First-principles data

Task: estimate the r2SCAN+U result for Cu5Cr2O10 (space group P-1).
Answer: D_calc 4.80 g/cm³ and energy above the lowest-energy combination of other phases 70 meV per atom

Q: What does r2SCAN+SOC give for electrons in the conduction band of maleevite (BaSi2B2O8)?
A: The S (600 K, doping 1e+18 cm⁻³) is -501 μV K⁻¹, the S (600 K, doping 1e+19 cm⁻³) is -306 μV K⁻¹ and the S (600 K, doping 1e+20 cm⁻³) is -130 μV K⁻¹.

Task: estimate the DFT-r2SCAN result for the (100) surface of sulvanite-type Cu3VTe4 (space group P-43m) (remark: may be polar).
Answer: surface energy 0.5 J m-2

Q: What does DFT-r2SCAN give for MgAg6In (space group P4/mmm)?
A: The ε″ (interband, 0.5 eV) is 90, the ε″ (interband, 0.75 eV) is 37, the ε″ (interband, 1 eV) is 14, the ε″ (interband, 1.25 eV) is 6.7, the ε″ (interband, 1.5 eV) is 4.5 and the ε″ (interband, 2 eV) is 7.4.

Q: What does DFT-r2SCAN give for KIn6SbAs4Te2 (space group P-4m2)?
A: The ΔE_f is -0.5 eV/atom.

Q: What does r2SCAN+rVV10 give for MgCdZnTeO6 (space group Pna21)?
A: The D_calc is 5.97 g/cm³, the energy above the lowest-energy combination of other phases is 33 meV per atom and the cohesive energy is 4.19 eV/atom.

Task: estimate the DFT-HSE06 result for Cs2Sc2TeSe3 (space group P3m1).
Answer: calculated band gap 1.4 eV

Q: What does DFT-r2SCAN give for SrHgPb (space group P63mc)?
A: The ε″ (interband, 0.5 eV) is 17, the ε″ (interband, 0.75 eV) is 19, the ε″ (interband, 1 eV) is 19, the ε″ (interband, 1.25 eV) is 22, the ε″ (interband, 1.5 eV) is 31 and the ε″ (interband, 2 eV) is 37.

Q: What does r2SCAN+rVV10 give for rhombohedral Bi2Se3(0001) grown on monoclinic AlNbO4(001)?
A: The separation work is 0.275 J m-2, the minimum distance across the interface d_min is 3.11 Å and the interface dipole is -0.0753 eV.

Task: estimate the HSE06+SOC result for the InxGa1−xAs (x = 0.5625)–In0.1875Al0.75Ga0.0625As0.6875Sb0.3125 heterointerface grown on InP(001).
Answer: barrier height for electrons going from the first layer to the second layer 0.982 eV, barrier height for holes going from the first layer to the second layer 0.0315 eV, calculated band gap E_g of the first layer 0.601 eV and calculated band gap E_g of the second layer 1.61 eV

Q: What does r2SCAN+U shifted to the HSE06 gap give for NaCo2CrF8 (space group Cmmm)?
A: The static index of refraction (electronic only) is 1.53, the high-frequency dielectric constant ε_∞ is 2.35, the index of refraction at 589 nm is 1.55, the long-wavelength birefringence is 0.034, the birefringence value (Δn) at λ = 589 nm is 0.036 and the Abbe coefficient is 51.

Q: What does OFR2 give for the (0001) surface plane of AuAg (space group P-3m1) (film 9.5 angstroms in thickness) (remark: doubtful: it includes the strain energy of another functional's geometry)?
A: The surface energy is 0.8 J m-2.